When BaAuZn3 (I4mm) is calculated with r2SCAN meta-GGA, the ρλ along the c-axis is 24.68 10⁻¹⁶ Ω m².

We ran r2SCAN meta-GGA on MoCu3Zn2 (P4/mmm, #123) and found that its ρλ along the c-axis is 12.38 10⁻¹⁶ Ω m².

When Ag2CuZn (P4mm, #99) (on the lattice of Ir2CuZn) is calculated with DFT (PBEsol), the ρλ along the c-axis is 8.300 10⁻¹⁶ Ω m².

When LaRuCoB2 (I-4m2, #119) is calculated with r2SCAN meta-GGA, the ρλ along the c-axis is 31.73 10⁻¹⁶ Ω m².

We ran r2SCAN meta-GGA on Ba4AgZn (P4/mmm, #123) and found that its ρλ along the c-axis is 28.87 10⁻¹⁶ Ω m².

When Ta2NbC2Si (I4mm, #107) is calculated with r2SCAN meta-GGA, the ρλ along the c-axis is 685.5 10⁻¹⁶ Ω m².

We ran DFT (PBEsol) on Mg2YSi2 (I4/mmm, #139) and found that its ρλ along the c-axis is 10.71 10⁻¹⁶ Ω m².

We ran r2SCAN meta-GGA on BaAg3Ga (I4mm) and found that its ρλ along the c-axis is 29.48 10⁻¹⁶ Ω m².